Calculated properties

Q: What does r2SCAN+rVV10 give for Zn$_2$SiO$_4$-I?
A: The magnetic moment per formula unit is 0.00 μB.

Task: estimate the DFT (PBE) result for CePt2SiP in P4/nmm.
Answer: magnetic moment per formula unit 0.00 μB

Task: estimate the r2SCAN meta-GGA result for Sr$_2$Ag$_2$ZrS$_5$ in C2/m, No. 12.
Answer: magnetic moment per formula unit 0.00 μB

Q: What does r2SCAN+rVV10 give for InAlSe$_3$ in R3m, No. 160?
A: The magnetic moment per formula unit is 0.00 μB.

Task: estimate the r2SCAN+U result for MnAu2F8 in P21/c.
Answer: magnetic moment per formula unit 0.00 μB

Task: estimate the HSEsol result for ilmenite TiFeO$_3$ in R-3, No. 148.
Answer: magnetic moment per formula unit 4.0 μB

Task: estimate the DFT-LDA result for HfCoNiSi$_2$ in I-4m2, No. 119.
Answer: magnetic moment per formula unit 0.00 μB

Task: estimate the r2SCAN+rVV10 result for SrErF$_5$ in C2/c, No. 15 (remark: 4f moments left out).
Answer: magnetic moment per formula unit 0.00 μB

Task: estimate the TM result for CsRbNp$_2$Cu$_2$S$_6$ in Amm2, No. 38 (remark: another spin order may be lower).
Answer: magnetic moment per formula unit 6.0 μB

Task: estimate the r2SCAN+rVV10 result for SbAs in R3m, No. 160.
Answer: magnetic moment per formula unit 0.00 μB

Q: What does HSE06 hybrid DFT give for MnCu$_4$S$_5$ in I-4, No. 82 (remark: other calculations of this phase find no net moment)?
A: The magnetic moment per formula unit is 1.0 μB.

Task: estimate the HSE06 hybrid DFT result for Zn3Sn4O7 in Cmc21.
Answer: magnetic moment per formula unit 0.00 μB

Task: estimate the r2SCAN meta-GGA result for ZnSb$_2$ in P4$_1$2$_1$2, No. 92.
Answer: magnetic moment per formula unit 0.00 μB

Q: What does rVV10 give for Fe$_2$IrPt$_3$Ni$_2$ in Pmmm, No. 47 (remark: another spin order may be lower)?
A: The magnetic moment per formula unit is 9.22 μB.

Task: estimate the DFT (PBEsol) result for FeNi in R-3m, No. 166.
Answer: magnetic moment per formula unit 3.14 μB

Q: What does r2SCAN meta-GGA give for Y2O2S in P63/mmc?
A: The magnetic moment per formula unit is 0.00 μB.

Q: What does r2SCAN meta-GGA give for RuCo$_2$Cu$_4$Au$_2$ in Immm, No. 71 (remark: another spin order may be lower)?
A: The magnetic moment per formula unit is 6.01 μB.

Task: estimate the r2SCAN meta-GGA result for NaAl2Ge in P4/nmm.
Answer: magnetic moment per formula unit 0.00 μB

Q: What does DFT (PBEsol) give for Li$_2$YScO$_4$ in P2/c, No. 13?
A: The magnetic moment per formula unit is 0.00 μB.

Q: What does TM give for VCrGe$_2$O$_8$ in Imm2, No. 44 (remark: another spin order may be lower)?
A: The magnetic moment per formula unit is 3.0 μB.

Q: What does r2SCAN meta-GGA give for BaRe$_2$O$_8$ in I-4m2, No. 119?
A: The magnetic moment per formula unit is 0.00 μB.

Task: estimate the r2SCAN+rVV10 result for ZrGeO$_3$ in R-3, No. 148.
Answer: magnetic moment per formula unit 0.00 μB

Task: estimate the r2SCAN meta-GGA result for FeCo$_6$ in C2/m, No. 12.
Answer: magnetic moment per formula unit 14.32 μB

Q: What does DFT (PBEsol) give for CrFe$_2$Co in I4/mmm, No. 139 (remark: doubtful; another spin order may be lower)?
A: The magnetic moment per formula unit is 1.38 μB.